First-principles data

In2 Mg3 Se6 (R3), positive charge carriers (holes)
functional: r²SCAN + spin-orbit coupling
thermopower S with 1e+18 carriers/cm³ at 300 K: 553 uV/K
thermopower S with 1e+19 carriers/cm³ at 300 K: 357 uV/K
thermopower S with 1e+20 carriers/cm³ at 300 K: 176 uV/K
thermopower S with 1e+21 carriers/cm³ at 300 K: 56 uV/K

Fm-3m TiC(100) on I41md TaAs(001), fit 3
functional: r²SCAN+rVV10
d_min (film–substrate): 2.19 angstrom

Cu3 La2 Pd4 (Cmce), (110) surface plane
functional: r2SCAN
work function φ: 3.30 eV

Ag1 S2 Se1 Y4 (P2/m), neutral Se on the Ag site (SeAg), periodic cell with 32 atoms
functional: PBEsol
electronic density of states near the Fermi level (within about 0.4 eV): 0.479 states/eV per atom

Br6 Cu1 Hf1 Li1 (R3)
functional: SCAN
remark: doubtful: it includes the strain energy of another functional's geometry
formation energy: -1.45 eV per atom

BaTi4O9 (barium tetratitanate) (Pmmn)
functional: HSE06+D3
εs: 39.3
experimental value: static permittivity = 38 (ceramic, at 4 GHz)

NaLiMoO4 (Cmcm)
functional: r²SCAN shifted to the HSE06 gap
photon energy hν at the 1 per micron onset of direct absorption: 5.95 eV
calculated absorption threshold measured from the band-gap energy: 0.18 eV
photon energy hν at the 10 per micron onset of direct absorption: 6.02 eV
α_dir(589 nm): 0.00 per μm
ideal solar cell efficiency for a 0.5 μm thick absorber with direct absorption only: 0.0 %

NaTmS2 (R-3m)
functional: r2SCAN
Tm 5d orbital occupancy per atom: 1.8
S 3p orbital occupancy per atom: 4.9
occupied S 3p band center relative to the valence band maximum: -1.65 eV

Hf1 Pt2 Y1 (P2_1/m)
functional: r2SCAN
worst-axis ρ0λ: 28.7 ×10⁻¹⁶ Ω m²

C3H5N3O4S (P-1)
functional: r2SCAN
r²SCAN bandgap excluding SOC: 4.99 eV

Co1 Mn1 V6 (Cmmm), Cmmm ordered phase
functional: r2SCAN
formation energy: -0.09 eV per atom

a-GeSbTe (atomic ratio Ge:Sb:Te = 17:17:66)
functional: r²SCAN+D3
remark: a learned potential made the glass
calculated electronic band gap ignoring tail states: 0.925 eV